First-principles data

With r2SCAN+rVV10, we obtain for CsRb2PtGe4 (space group #59) a ratio of the highest to the middle plasma frequency of 5.7.